Computed values

Within r²SCAN+rVV10, KGe3As3 (Pnma) is found to have a bulk modulus divided by modulus of rigidity of 1.24, a longitudinal sound velocity of 3.08 km/s, a shear sound velocity of 1.92 km/s, a Debye velocity of 2.11 km/s, a Debye temperature θD of 214 K and a minimal lattice thermal conductivity (k_min) of 0.45 W/m-K.
Within DFT-HSE06, Zn2AsI (I-42d) is found to have a theoretical electronic band gap of 2.24 eV.
GeAsSe(001) on 4H SiC(11-20) was studied in r²SCAN+rVV10 with HSE06 band edges, where its barrier height for holes going from the film to the substrate equals -0.101 eV and its barrier height for electrons going from the substrate to the film equals -0.965 eV.
MgTiN2 (R-3m) was studied in derived from r²SCAN and from AFQMC on cohesion (with the RPA's size correction), where its E_coh/V (AFQMC) equals 0.563 eV/Å³.
A (110) slab of CuFe2InSe4 (I-42m) (CuInSe2-terminated, with Se beneath, from the bulk band edges) was studied in DFT-HSE06, where its surface ionisation energy equals 5.68 eV.
Within HSE12s, VPt2S6 (P-3m1) (under 4 GPa) is found to have a net spin moment of 0.12 μB per atom.
Within DFT-r2SCAN, La9Sn3C2 (P-3m1) is found to have a plasma energy of 2.79 eV, an RMS Fermi velocity of 3.43 ×10⁵ m/s, a product of electrical resistivity ρ and carrier mean free path λ of 23.0 ×10⁻¹⁶ Ω m², a ħω_p,min of 2.78 eV, a plasma frequency along the direction where it is highest of 2.82 eV and a ρλ product along the best axis of 22.3 ×10⁻¹⁶ Ω m².
MgPd2In2 (P-3m1) was studied in DFT-r2SCAN, where its Pd quadrupolar coupling constant CQ (absolute value) equals 42.0 MHz, its highest Pd NQR frequency equals 12.6 MHz, its In-site Vzz equals -13.4 ×10²¹ V/m², its quadrupole asymmetry parameter for indium equals 0.00, its In quadrupolar coupling constant CQ (absolute value) equals 250 MHz and its highest In NQR frequency equals 41.7 MHz.
Ba2AuAl4Ge3 (P-4m2) was studied in DFT-r2SCAN, where its ΔHf equals -0.45 eV/atom.
AuAgCl6 (R-3) (-1.5% isotropic strain within the (0001) plane) was studied in DFT (LDA), where its lowest optical phonon frequency at Γ (imaginary shown as negative) equals 52.13 cm^-1.
Ga4Al3As7 (R3) (under 2 GPa) was studied in DFT-r2SCAN, where its hole effective mass (harmonic mean over directions) equals 0.199 mₑ.
Hole-type charge carriers in Sr3ZnPtO6 (R-3c) was studied in HSE06+SOC, where its Seebeck coefficient at 300 K and a carrier concentration of 1e+18 cm⁻³ equals 727 uV/K, its Seebeck coefficient at 300 K and a carrier concentration of 1e+19 cm⁻³ equals 528 uV/K, its Seebeck coefficient at 300 K and a carrier concentration of 1e+20 cm⁻³ equals 331 uV/K and its Seebeck coefficient at 300 K and a carrier concentration of 1e+21 cm⁻³ equals 141 uV/K.
Within DFT-r2SCAN, Ce2NpN2Se2 (C2/m) is found to have a plasma energy of 0.51 eV, an RMS Fermi velocity of 1.63 ×10⁵ m/s, a product of electrical resistivity ρ and carrier mean free path λ of 441 ×10⁻¹⁶ Ω m², a ħω_p,min of 0.31 eV, a plasma frequency along the direction where it is highest of 0.70 eV and a ρλ product along the best axis of 318 ×10⁻¹⁶ Ω m².
Within r²SCAN+rVV10 with HSE06 band edges, KCl(100) on GeSb2Te4(0001) is found to have a barrier height for holes going from the film to the substrate of -2.75 eV and a barrier height for electrons going from the substrate to the film of 3.61 eV.
The point defect Be_B in BaGa(BO3)F2 (P63/m) was studied in r²SCAN with HSE06 band edges, where its unpaired electron count at charge +1 equals 2, its unpaired electron count at charge 0 equals 1 and its unpaired electron count at charge -1 equals 0.00.
Within DFT-PBEsol, Hf2Al5Ga (C222) is found to have a ΔHf of -0.40 eV/atom.